Simulation summary

TbNaS2 (R-3m, #166), at T = 600 K by DFT (r2SCAN) => median free path of the heat carriers 9.1 nm, median v_g (heat carriers) 2.4 km s⁻¹, thermal-conductivity-weighted median phonon lifetime 3.8 ps
WTiZnBa3O9 (P6_3mc, #186), at T = 300 K by DFT (r2SCAN) => median free path of the heat carriers 13 nm, median v_g (heat carriers) 2.3 km s⁻¹, thermal-conductivity-weighted median phonon lifetime 5.7 ps
Co2(SeO3)F2 (Pnma), at 300 K by r2SCAN+U => median free path of the heat carriers 33 nm, median v_g (heat carriers) 2.8 km s⁻¹, thermal-conductivity-weighted median phonon lifetime 10 ps
ThTl4Te4 (C2/m, #12), at T = 300 K by r2SCAN+rVV10 => median free path of the heat carriers 13 nm, median v_g (heat carriers) 1.0 km s⁻¹, thermal-conductivity-weighted median phonon lifetime 11 ps